## GaN (space group #160), at 2.5 gigapascals
r²SCAN results
relative volume variation: -1.227 %

## C52H62Si2 (space group #2), at 1.5 gigapascals
r2SCAN+D3(BJ) results
relative volume variation: -9.043 %